Computed values

According to phonons alone in r²SCAN, at 300 K, TiBeGe (titanium beryllium germanide) (space group P63/mmc) (spin-orbit: if heavy) has a phonon-limited resistivity at 300 K in r2SCAN, with any correction for spin-orbit coupling of 18.12 μΩ cm and a mean free path of electrons at 300 K in r2SCAN, with any correction for spin-orbit coupling of 15.6 nm.

At the the Boltzmann equation for a metal (on r²SCAN's electron-phonon coupling, with PBEsol's spin-orbit correction) level, intermetallic Ta3Ru2 (space group R-3m) (spin-orbit: if heavy) shows a phonon-limited resistivity at 300 K in r2SCAN, with any correction for spin-orbit coupling of 128.16 μΩ cm, a phonon-limited resistivity at 300 K along the best direction in r2SCAN, with any correction for spin-orbit coupling of 110.02 μΩ cm, a ratio of the highest to the lowest resistivity by direction in r2SCAN, with any correction for spin-orbit coupling of 1.74, a mean free path of electrons at 300 K in r2SCAN, with any correction for spin-orbit coupling of 2.8 nm, a Drude lifetime of the electrons at 300 K in r2SCAN, with any correction for spin-orbit coupling of 4.8 fs and a resistivity at 300 K of a square wire 8 nm wide in r2SCAN, with any correction for spin-orbit coupling of 136.7 μΩ cm.

According to the Boltzmann equation for a metal (on r²SCAN's electron-phonon coupling, with PBEsol's spin-orbit correction), intermetallic BaMg2Pb2 (space group P4/nmm) (spin-orbit: if heavy) has a phonon-limited resistivity at 300 K in r2SCAN, with any correction for spin-orbit coupling of 41.09 μΩ cm, a phonon-limited resistivity at 300 K along the best direction in r2SCAN, with any correction for spin-orbit coupling of 27.96 μΩ cm, a ratio of the highest to the lowest resistivity by direction in r2SCAN, with any correction for spin-orbit coupling of 24.03, a mean free path of electrons at 300 K in r2SCAN, with any correction for spin-orbit coupling of 8.8 nm, a Drude lifetime of the electrons at 300 K in r2SCAN, with any correction for spin-orbit coupling of 10.1 fs and a resistivity at 300 K of a square wire 8 nm wide in r2SCAN, with any correction for spin-orbit coupling of 62.1 μΩ cm.